DFT-HSE06 predicts that Mo3WO12 (Pm) (uniaxial strain ∥ [100]: +2%) has a calculated minimum direct band gap of 3.936 eV.